DFT results

## LiEu₂Pd₄Si₃ [No. 115]
r2SCAN meta-GGA results
average QTAIM charge of Li: 0.85 e
average QTAIM charge of Eu: 1.40 e
average QTAIM charge of Pd: -1.01 e
average QTAIM charge of Si: 0.13 e

## Y₆AlS₄ [No. 63]
r2SCAN meta-GGA results
average QTAIM charge of Y: 1.55 e
average QTAIM charge of Al: -2.20 e
average QTAIM charge of S: -1.72 e

## IrPSe [No. 14]
r2SCAN meta-GGA results
average QTAIM charge of Ir: 0.03 e
average QTAIM charge of P: 0.22 e
average QTAIM charge of Se: -0.26 e

## Tl₂ThAs₂O₆ [No. 12]
r²SCAN+rVV10 results
average QTAIM charge of Tl: 0.73 e
average QTAIM charge of Th: 2.82 e
average QTAIM charge of As: 1.75 e
average QTAIM charge of O: -1.30 e

## AgMg5O6 [C2/m]
r2SCAN meta-GGA results
average QTAIM charge of Ag: 0.85 e
average QTAIM charge of Mg: 1.75 e
average QTAIM charge of O: -1.60 e

## C₁₄H₁₀Cl₄Fe₂N₈ [No. 14]
r²SCAN+rVV10 results
average QTAIM charge of Fe: 1.39 e
average QTAIM charge of C: 0.46 e
average QTAIM charge of N: -1.03 e
average QTAIM charge of H: 0.19 e
average QTAIM charge of Cl: -0.70 e

## KAg₂CuSe₂ [No. 12]
r2SCAN meta-GGA results
average QTAIM charge of K: 0.82 e
average QTAIM charge of Ag: 0.21 e
average QTAIM charge of Cu: 0.35 e
average QTAIM charge of Se: -0.79 e

## Sc₃AgC [No. 167]
r2SCAN meta-GGA results
average QTAIM charge of Sc: 1.56 e
average QTAIM charge of Ag: -2.31 e
average QTAIM charge of C: -2.39 e

## C₂₀H₁₀Br₂O₅ [No. 9]
r²SCAN+rVV10 results
average QTAIM charge of C: 0.23 e
average QTAIM charge of H: 0.12 e
average QTAIM charge of O: -1.16 e
average QTAIM charge of Br: -0.05 e

## Co₆Sn₄B [No. 194]
r2SCAN meta-GGA results
average QTAIM charge of Co: -0.20 e
average QTAIM charge of Sn: 0.39 e
average QTAIM charge of B: -0.35 e

## LaCuZn [No. 51]
r2SCAN meta-GGA results
average QTAIM charge of La: 1.37 e
average QTAIM charge of Cu: -0.77 e
average QTAIM charge of Zn: -0.60 e

## BaY₄Al₅ [No. 123]
r2SCAN meta-GGA results
average QTAIM charge of Ba: 0.97 e
average QTAIM charge of Y: 1.36 e
average QTAIM charge of Al: -1.28 e

## FeBi2 [I4/mcm]
r2SCAN meta-GGA results
average QTAIM charge of Fe: 0.20 e
average QTAIM charge of Bi: -0.10 e

## Ni₄CuAl₃ [No. 123]
r2SCAN meta-GGA results
average QTAIM charge of Ni: -1.42 e
average QTAIM charge of Cu: -0.05 e
average QTAIM charge of Al: 1.91 e

## YAu₄Al₃ [No. 123]
r2SCAN meta-GGA results
average QTAIM charge of Y: 1.77 e
average QTAIM charge of Au: -1.49 e

## Ce₂IrPdGe₄ [No. 38]
r2SCAN meta-GGA results
average QTAIM charge of Ce: 1.56 e
average QTAIM charge of Ir: -1.27 e
average QTAIM charge of Pd: -0.88 e
average QTAIM charge of Ge: -0.24 e

## Li2PbCl4 [I-42d]
r2SCAN meta-GGA results
average QTAIM charge of Li: 0.91 e
average QTAIM charge of Pb: 1.37 e
average QTAIM charge of Cl: -0.80 e

## Rb2UBr5 [Pnma]
r²SCAN+U results
average QTAIM charge of Rb: 0.86 e
average QTAIM charge of U: 2.04 e
average QTAIM charge of Br: -0.75 e

## Ba₃BiP [No. 62]
r²SCAN+rVV10 results
average QTAIM charge of Ba: 1.27 e
average QTAIM charge of Bi: -1.87 e
average QTAIM charge of P: -1.94 e

## La₃Cu₄Ga₂ [No. 12]
r2SCAN meta-GGA results
average QTAIM charge of La: 1.38 e
average QTAIM charge of Cu: -0.73 e
average QTAIM charge of Ga: -0.61 e

## YAuS2 [C2/c]
r²SCAN+rVV10 results
average QTAIM charge of Y: 2.04 e
average QTAIM charge of Au: 0.14 e
average QTAIM charge of S: -1.09 e

## TiPdPtGa [No. 119]
r2SCAN meta-GGA results
average QTAIM charge of Ti: 1.51 e
average QTAIM charge of Pd: -0.60 e
average QTAIM charge of Pt: -1.24 e
average QTAIM charge of Ga: 0.33 e

## olivine LiMgPO₄
r2SCAN meta-GGA results
average QTAIM charge of Li: 0.91 e
average QTAIM charge of Mg: 1.78 e
average QTAIM charge of P: 3.87 e
average QTAIM charge of O: -1.64 e

## B₂SO₆ [No. 72]
r2SCAN meta-GGA results
average QTAIM charge of B: 2.46 e
average QTAIM charge of S: 4.12 e
average QTAIM charge of O: -1.51 e

## Pb₂FePaO₈ [No. 65]
r2SCAN meta-GGA results
average QTAIM charge of Pb: 2.17 e
average QTAIM charge of Fe: 1.92 e
average QTAIM charge of Pa: 3.00 e
average QTAIM charge of O: -1.16 e

## LiTl₂UCl₆ [No. 14]
r²SCAN+U results
average QTAIM charge of Li: 0.92 e
average QTAIM charge of Tl: 0.77 e
average QTAIM charge of U: 2.12 e
average QTAIM charge of Cl: -0.77 e

## LiV₂I₆ [No. 5]
r²SCAN+U+rVV10 results
average QTAIM charge of Li: 0.90 e
average QTAIM charge of V: 1.33 e
average QTAIM charge of I: -0.59 e

## ScHfRh [No. 129]
r2SCAN meta-GGA results
average QTAIM charge of Sc: 1.14 e
average QTAIM charge of Rh: -1.89 e

## VSbSe [No. 12]
r²SCAN+rVV10 results
average QTAIM charge of V: 1.16 e
average QTAIM charge of Sb: -0.32 e
average QTAIM charge of Se: -0.84 e

## Ca₄In₅Sn₂ [No. 10]
r2SCAN meta-GGA results
average QTAIM charge of Ca: 1.30 e
average QTAIM charge of In: -0.68 e
average QTAIM charge of Sn: -0.89 e

## Rb₂Ca₂NpO₆ [No. 12]
r²SCAN+U results
average QTAIM charge of Rb: 0.85 e
average QTAIM charge of Ca: 1.57 e
average QTAIM charge of Np: 2.74 e
average QTAIM charge of O: -1.26 e

## Ti₂Nb₅Ru [No. 55]
r2SCAN meta-GGA results
average QTAIM charge of Ti: 1.04 e
average QTAIM charge of Nb: -0.10 e
average QTAIM charge of Ru: -1.60 e